Simulation summary

[PBEsol] hexagonal Mg3Ru (space group P6_3/mmc): heat of formation = 0.1 eV per atom
[PBEsol+DMFT] orthorhombic Al3TaTi2 (space group Cmmm): largest long-lived d-shell local moment in the paramagnetic state = 0.202 μB, max. d-shell μ_inst = 1.633 μB, quasi-particle mass in units of the bare band mass = 1.165
[r²SCAN+rVV10] C15 PrMg2 (111) covered by fcc Al (111): work of separation = 2.02 J/m^2, smallest cross-interface atomic separation = 2.81 Å, contact potential across the interface = 0.88 eV
[HSE06] LaNiO6Br (space group P312), spins up-up-down: net spin moment = 0.1 μB/atom
[r²SCAN+rVV10] monoclinic K2Te4TiU (space group P2/m): electron effective mass m* = 0.83 m0
[r²SCAN] tetragonal CaLaMg2 (space group P4/mmm): resistivity–mean free path product along the worst axis = 46.5 ×10⁻¹⁶ Ω m²
[r²SCAN] trigonal N3Pm2Pr (space group P-3m1) (remark: 4f levels left out): E_hull = 3 meV atom⁻¹, theoretical density = 7.71 g/cm³
[r²SCAN] monoclinic O12P4Sn (space group C2/c): E_hull = 38 meV atom⁻¹, cohesive energy Ec = 5.14 eV per atom, theoretical density = 3.31 g/cm³, E_form (SOC) = -2.149 eV per atom
[r²SCAN] monoclinic Cu3NiY3 (space group C2/m): absorption cross section per unit volume of a small sphere in water from 400 to 700 nm = 23 μm²/μm³, absorption cross section per unit volume of a small sphere in water from 700 to 1350 nm = 5.3 μm²/μm³
[r²SCAN] monoclinic O6RuY2 (space group P2_1/c): E_hull = 85 meV atom⁻¹, cohesive energy Ec = 6.06 eV per atom, theoretical density = 5.41 g/cm³
[HISS+SOC] tetragonal C3Nb2Ta (space group P4/nmm), (100) surface, 6.3 Å thick layer (remark: doubtful: it includes the strain energy of another functional's geometry): surface energy γ = 3.6 J/m^2
[HSE06] monoclinic Bi2O5Ti (space group P2_1): calculated band gap Eg = 3.0 eV
[r²SCAN] orthorhombic AuCsTe2Zn (space group Cmme): average volume per atom = 35 Å^3/atom
[r²SCAN+rVV10 with HSE06 band edges] rhombohedral stannic sulfide (SnS2) (space group R-3m), S-on-Sn antisite, 3a (0, 0, 0), allowed μi giving the lowest defect ΔHf: formation energy at the VBM for charge state 0 = 1.85 eV
[EAM (force field)] W5Mo7 (space group P2/m), -2% biaxial strain in the (001) plane: strain-induced change in total energy = 20.33 meV atom⁻¹, average in-plane stress (σxx + σyy)/2 (tensile > 0) = -10.47 GPa
[r²SCAN+rVV10 with HSE06 band edges] Janus SnSeS (space group P3m1), Sn vacancy: charge-state transition level (4+/2+) referenced to the VBM = 0.11 eV, charge-state transition level (4+/2+) under the CBM = 1.51 eV, charge-state transition level (2+/1+) referenced to the VBM = 0.49 eV, charge-state transition level (2+/1+) under the CBM = 1.14 eV, charge-state transition level (1+/0) referenced to the VBM = 0.68 eV, charge-state transition level (1+/0) under the CBM = 0.95 eV
[r²SCAN] NiAs-type PbPt: principal component of the electric field gradient at the lead site = 20.6 ×10²¹ V/m², ηQ(Pb) = 0.00
[r²SCAN and HSE06] Mg2Cr3TiS8 (space group R-3m): static dielectric constant κ = 11
[r²SCAN+rVV10] triclinic Br6HgIn2Th (space group P1): average volume per atom = 33 Å^3/atom
[r²SCAN] triclinic Nd6S17Si4 (space group P-1): electron DOS mass mde = 5.4 m0, effective conduction band density of states (300 K) = 3.1e+20 cm⁻³, energy difference between the first and second conduction bands = 0.00 eV, hole eff. mass = 7.1 m0, effective hole mass for density of states calculations = 6.6 m0, effective density of states at the valence band edge at 300 K = 4.3e+20 cm⁻³
[r²SCAN0] monoclinic C5FeO5 (space group C2/c): calculated band gap Eg = 5.8 eV
[r²SCAN+rVV10] monoclinic ordered Rb0.5Na0.5CdCl3 (space group C2/c): E_hull = 111 meV atom⁻¹, cohesive energy Ec = 2.91 eV per atom, theoretical density = 2.96 g/cm³
[r²SCAN] CoNi2Ir8 (space group C2/m): nearest-neighbour Ni–Ir distance = 2.62 Å, nearest-neighbour Ir–Ir distance = 2.63 Å, nearest-neighbour Co–Ir distance = 2.65 Å
[PBEsol] HfScInAl (space group I4/mmm): min. optical phonon freq. at Γ (imag. as negative) = 96.14 1/cm